Computed values

CoCu6 (space group R-3m), (0001) surface, 14.4 Å film
functional: PBEsol+DMFT
electronic specific heat coefficient Cel/T: 39.599 mJ/(mol K²)

L12 Ni3Co, +0.8% (001) biaxial strain
functional: PBEsol+DMFT
electronic specific heat coefficient Cel/T: 108.60 mJ/(mol K²)

lanthanum rhodium silicide LaRh2Si2 (space group I4/mmm), (100)-oriented surface, t_film = 6.1 Å
functional: PBEsol+DMFT
electronic specific heat coefficient Cel/T: 8.890 mJ/(mol K²)

Hf3Ti3CoSeS (space group P-6), +0.8% (0001) biaxial strain
functional: PBEsol+DMFT
electronic specific heat coefficient Cel/T: 15.039 mJ/(mol K²)

intermetallic Ta2W3Mo2 (space group R-3m)
functional: PBEsol+DMFT
electronic specific heat coefficient Cel/T: 6.776 mJ/(mol K²)

intermetallic Sc3RuRh2Ga3 (space group P-62m)
functional: PBEsol+DMFT
electronic specific heat coefficient Cel/T: 17.973 mJ/(mol K²)

intermetallic HfZrMoIr (space group F-43m)
functional: PBEsol+DMFT
electronic specific heat coefficient Cel/T: 12.212 mJ/(mol K²)

Ti2CN (space group Pmma)
functional: PBEsol+DMFT
electronic specific heat coefficient Cel/T: 4.200 mJ/(mol K²)